Computed values

monoclinic LiBiCl₄ [C2/m], sheet, number of layers: 2 by PET-OMAD-S+D3(BJ) (machine-learned potential) -> cleavage energy Ecl 0.3 J m-2
K2Cu3SiF12 [Pn-3m] by r²SCAN+rVV10 -> min(E_non-FM) − EFM -96 meV per magnetic atom
tetragonal SmZn₂Al₂ [I4/mmm] by the free ion's multiplets -> μ_eff (free f ion, 300 K) 1.6 Bohr magnetons
rock salt CaSe [Fm-3m], external pressure of 2 GPa by GGA-PBEsol -> effective mass of electrons 0.36 m_0
trigonal Ti₃NbPb₂C₂ [P3m1] by PBEsol with the coupling to phonons -> linear specific heat coefficient 19.94 mJ/(mol K²)
Ni2Ga [P63/mmc], no spin by r²SCAN -> shear modulus G 45 GPa, modulus of elasticity 124 GPa
tetragonal KNi₂Se₂ [I4/mmm] by GGA-PBEsol -> total magnetic moment per atom 0.0 μ_B/atom
hematite (Fe₂O₃) by r²SCAN+U -> site magnetic moment (max.) 3.89 Bohr magnetons, saturation magnetization 0.00 T, min(E_non-FM) − EFM -254 meV per magnetic atom [lab value: ordered moment = 5 μB (α, corundum, for Fe, approximate, neutron diffraction), saturation magnetisation = 0.00276 T (hematite, weak net moment of antiferromagnet)]
monoclinic Y₄BiO₄Cl [C2/m] by HSE06 -> calculated smallest direct gap 0.28 eV
orthorhombic TiAl [Pmma] by r²SCAN -> D_calc 3.86 g/cc, DOS at EF 0.68 per eV per atom [lab value: TiAl (γ, P4/mmm): density = 3.7 g/cm³]
hexagonal Y₂ReOs₃ [P6₃/mmc] by r²SCAN -> heat of formation -0.3 eV atom⁻¹
GaIn3N4 [R-3m] by SCAN -> calculated Eg 0.7 eV